DFT results

formula	space group	functional	E_hull [meV/atom]	cohesive energy [eV/atom]	mass density [g/cm³]	SOC-corrected formation energy [eV/atom]
Rb2Se3TeY2	P3m1	r2SCAN+rVV10	13	4.55	4.67	-1.931
AgBr6HgPa	P-31c	r2SCAN+rVV10	74	3.27	4.85	-1.081